Simulation summary

| crystal | symmetry | functional | result |
|---|---|---|---|
| Ca5 Hg3 | I4/mcm, No. 140 | r2SCAN meta-GGA | modulus of rigidity 9.1 GPa; Young modulus 25.0 GPa; Poisson's ratio σ 0.37; volumetric mass density 5.43 g cm⁻³; bulk modulus 31.5 GPa; A^U 3.1 |
| Pd5 Rh1 | Cmmm, No. 65 | r2SCAN meta-GGA | L* value 88; CIE a* 0.00; CIELAB b* (+ yellow, − blue) 2; colour coordinate C* (CIELAB) 2 |